Computed values

* RbLuSe2 (space group R-3m, #166): r²SCAN+rVV10 bulk/shear modulus ratio 1.57, speed of sound (longitudinal) 3.66 km s⁻¹, transverse acoustic velocity 2.15 km s⁻¹, average sound velocity 2.38 km s⁻¹, Debye temperature θ_D 231 K, minimal lattice thermal conductivity (k_min) 0.47 W/m·K
* Sc4AgAuGa2 (space group R-3m, #166): r²SCAN (remark: metallic, and in good metals electrons carry most of the heat) bulk/shear modulus ratio 2.19, speed of sound (longitudinal) 4.75 km s⁻¹, transverse acoustic velocity 2.53 km s⁻¹, average sound velocity 2.82 km s⁻¹, Debye temperature θ_D 313 K, minimal lattice thermal conductivity (k_min) 0.76 W/m·K
* C8H10Cl2O2Ru (space group P-1, #2): r²SCAN+rVV10 bulk/shear modulus ratio 1.67, speed of sound (longitudinal) 3.60 km s⁻¹, transverse acoustic velocity 2.08 km s⁻¹, average sound velocity 2.31 km s⁻¹, Debye temperature θ_D 320 K, minimal lattice thermal conductivity (k_min) 0.93 W/m·K
* Sr2CuAs2 (space group C2/m, #12): r²SCAN+rVV10 bulk/shear modulus ratio 1.53, speed of sound (longitudinal) 4.47 km s⁻¹, transverse acoustic velocity 2.64 km s⁻¹, average sound velocity 2.93 km s⁻¹, Debye temperature θ_D 299 K, minimal lattice thermal conductivity (k_min) 0.64 W/m·K
* BiZnInS4 (space group Imma, #74): r²SCAN bulk/shear modulus ratio 2.65, speed of sound (longitudinal) 4.48 km s⁻¹, transverse acoustic velocity 2.24 km s⁻¹, average sound velocity 2.52 km s⁻¹, Debye temperature θ_D 263 K, minimal lattice thermal conductivity (k_min) 0.61 W/m·K
* Sr3Cu2Sn4 (space group C2/m, #12): r²SCAN (remark: metallic, and in good metals electrons carry most of the heat) bulk/shear modulus ratio 1.69, speed of sound (longitudinal) 3.86 km s⁻¹, transverse acoustic velocity 2.22 km s⁻¹, average sound velocity 2.47 km s⁻¹, Debye temperature θ_D 239 K, minimal lattice thermal conductivity (k_min) 0.49 W/m·K
* MnGaAl2 (space group I4/mmm, #139): r²SCAN (remark: metallic, and in good metals electrons carry most of the heat) bulk/shear modulus ratio 1.59, speed of sound (longitudinal) 5.60 km s⁻¹, transverse acoustic velocity 3.27 km s⁻¹, average sound velocity 3.63 km s⁻¹, Debye temperature θ_D 442 K, minimal lattice thermal conductivity (k_min) 1.1 W/m·K
* TcBe22 (space group Fd-3m, #227): r²SCAN (remark: metallic, and in good metals electrons carry most of the heat) bulk/shear modulus ratio 0.85, speed of sound (longitudinal) 11.6 km s⁻¹, transverse acoustic velocity 7.86 km s⁻¹, average sound velocity 8.58 km s⁻¹, Debye temperature θ_D 1265 K, minimal lattice thermal conductivity (k_min) 3.7 W/m·K
* Y4RhIn3 (space group P4/mmm, #123): r²SCAN (remark: metallic, and in good metals electrons carry most of the heat) bulk/shear modulus ratio 2.39, speed of sound (longitudinal) 4.03 km s⁻¹, transverse acoustic velocity 2.09 km s⁻¹, average sound velocity 2.34 km s⁻¹, Debye temperature θ_D 238 K, minimal lattice thermal conductivity (k_min) 0.54 W/m·K
* Cr3Se2S2 (space group C2/m): r²SCAN (remark: metallic, and in good metals electrons carry most of the heat) bulk/shear modulus ratio 1.98, speed of sound (longitudinal) 5.12 km s⁻¹, transverse acoustic velocity 2.81 km s⁻¹, average sound velocity 3.14 km s⁻¹, Debye temperature θ_D 351 K, minimal lattice thermal conductivity (k_min) 0.84 W/m·K
* La2Co3 (space group Cmce, #64): r²SCAN (remark: metallic, and in good metals electrons carry most of the heat) bulk/shear modulus ratio 4.43, speed of sound (longitudinal) 3.31 km s⁻¹, transverse acoustic velocity 1.38 km s⁻¹, average sound velocity 1.56 km s⁻¹, Debye temperature θ_D 171 K, minimal lattice thermal conductivity (k_min) 0.46 W/m·K
* Sn3GeO8 (space group Immm, #71): r²SCAN bulk/shear modulus ratio 2.09, speed of sound (longitudinal) 7.18 km s⁻¹, transverse acoustic velocity 3.88 km s⁻¹, average sound velocity 4.33 km s⁻¹, Debye temperature θ_D 574 K, minimal lattice thermal conductivity (k_min) 1.6 W/m·K
* LaCo2Ga2 (space group I4/mmm, #139): r²SCAN (remark: metallic, and in good metals electrons carry most of the heat) bulk/shear modulus ratio 1.90, speed of sound (longitudinal) 4.34 km s⁻¹, transverse acoustic velocity 2.41 km s⁻¹, average sound velocity 2.69 km s⁻¹, Debye temperature θ_D 307 K, minimal lattice thermal conductivity (k_min) 0.75 W/m·K
* LaMgAg2 (space group P63/mmc, #194): r²SCAN (remark: metallic, and in good metals electrons carry most of the heat) bulk/shear modulus ratio 2.67, speed of sound (longitudinal) 3.72 km s⁻¹, transverse acoustic velocity 1.86 km s⁻¹, average sound velocity 2.08 km s⁻¹, Debye temperature θ_D 215 K, minimal lattice thermal conductivity (k_min) 0.50 W/m·K
* Sc2HfRh3Ge3 (space group Amm2, #38): r²SCAN (remark: metallic, and in good metals electrons carry most of the heat) bulk/shear modulus ratio 2.14, speed of sound (longitudinal) 5.49 km s⁻¹, transverse acoustic velocity 2.95 km s⁻¹, average sound velocity 3.29 km s⁻¹, Debye temperature θ_D 386 K, minimal lattice thermal conductivity (k_min) 0.98 W/m·K
* C6H4BrNO2Pb (space group C2/c, #15): r²SCAN+rVV10 bulk/shear modulus ratio 2.11, speed of sound (longitudinal) 2.67 km s⁻¹, transverse acoustic velocity 1.44 km s⁻¹, average sound velocity 1.61 km s⁻¹, Debye temperature θ_D 205 K, minimal lattice thermal conductivity (k_min) 0.57 W/m·K